{"formula": "CPONCl2", "sg": "P21/c", "xc": "r²SCAN+rVV10", "unit cell volume (24 atoms) [Å³]": 481.2, "volume per atom [Å³]": 20.05}